Boltzmann equation in r2SCAN+U run on Li2BiCo3O8 (R-3m) finished: mean lattice thermal conductivity in r2SCAN+U at 300 K = 24.83 W/(m K)